compound; theory; remark; result
ZnPtF6(01-12) (R-3)/WS2(0001) (P63/mmc); r2SCAN+rVV10 with HSE06 band edges; -; "valence-band edge of ZnPtF6 above that of WS2 -3.56 eV; conduction-band edge of ZnPtF6 above that of WS2 -0.801 eV"
ZnSnAs2(110) (I-42d)/InGaP2(100) (P-4m2) [zincblende (110)]; r2SCAN+rVV10 with dielectric-dependent hybrid r2SCAN band edges; not checked against measurements; "valence-band edge of ZnSnAs2 above that of InGaP2 0.51 eV; conduction-band edge of ZnSnAs2 above that of InGaP2 -0.77 eV"
ZnSe(110) (F-43m)/BaCu4S3(011) (Cmcm); r2SCAN+rVV10 with HSE06 band edges; -; "valence-band edge of ZnSe above that of BaCu4S3 -1.09 eV; conduction-band edge of ZnSe above that of BaCu4S3 0.384 eV"
BaSrTi2O6(110) (I4mm) [perovskite (100)]/Bi2O3(10-1) (P21/c); r2SCAN+rVV10 with HSE06 band edges; -; "valence-band edge of BaSrTi2O6 above that of Bi2O3 -1.00 eV; conduction-band edge of BaSrTi2O6 above that of Bi2O3 -0.757 eV"
Nd2O2Se(01-11) (P-3m1)/SrSe(100) (Fm-3m); r2SCAN+rVV10 with HSE06 band edges; 4f levels left out; "valence-band edge of Nd2O2Se above that of SrSe -0.00711 eV; conduction-band edge of Nd2O2Se above that of SrSe 0.0357 eV"
P63mc AlN(10-10) on P4/nmm LaCuOSe(101); r2SCAN+rVV10 with HSE06 band edges; -; "valence-band edge of AlN above that of LaCuOSe -2.08 eV; conduction-band edge of AlN above that of LaCuOSe 0.942 eV"
P3221 SiO2(01-11) on Cmcm CsCuO(100); r2SCAN+rVV10 with HSE06 band edges; -; "valence-band edge of SiO2 above that of CsCuO -5.47 eV; conduction-band edge of SiO2 above that of CsCuO 0.203 eV"
Pmc21 ScAlN2(110) [wurtzite (10-10)] on P4/nmm LaSF(101), fit 3; r2SCAN+rVV10 with HSE06 band edges; -; "valence-band edge of ScAlN2 above that of LaSF 0.659 eV; conduction-band edge of ScAlN2 above that of LaSF 2.52 eV"
F-43m ZnTe(100) on Amm2 BaTiO3(100); r2SCAN+rVV10 with HSE06 band edges; -; "valence-band edge of ZnTe above that of BaTiO3 3.19 eV; conduction-band edge of ZnTe above that of BaTiO3 1.71 eV"
ZnSe(100) (F-43m)/AlGaAs2(001) (P-4m2) [zincblende (100)], fit 4; HSE06; not checked against measurements; "valence-band edge of ZnSe above that of AlGaAs2 -0.44 eV; conduction-band edge of ZnSe above that of AlGaAs2 0.14 eV"
R-3m RbDyO2(10-14) on Fd-3m Bi2Sn2O7(110); r2SCAN+rVV10 with HSE06 band edges; 4f levels left out; valence-band edge of RbDyO2 above that of Bi2Sn2O7 0.42 eV
CdF2(111) (Fm-3m)/SnO2(100) (P42/mnm); r2SCAN+rVV10 with HSE06 band edges; -; "valence-band edge of CdF2 above that of SnO2 -1.70 eV; conduction-band edge of CdF2 above that of SnO2 0.667 eV"